Computed values

1. indium monophosphide (P42/mnm, No. 136), (100) face, 7.2 Å slab: PET-OMat-S (machine-learned potential) surface energy 0.4 J/m2 [measured: InP (F-43m): surface energy 0.86 J/m² ((110) face, fracture surface energy)]
2. Sn2TeSe (Pmc21), temperature: 900, bands: hse06, carriers: electrons, doping: 19: strained cells' levels (r2SCAN, without spin-orbit coupling) deformation potential Ξ of the conduction band 4.2 eV